{"compound": "Li2GeWO6", "space_group": "R3, rhombohedral", "method": "r²SCAN", "total spin moment per formula unit [μB]": 0.00}
{"compound": "FeTiLa2O6", "space_group": "R-3, rhombohedral", "method": "HSE03", "remark": "another spin order may be lower", "total spin moment per formula unit [μB]": 4.0}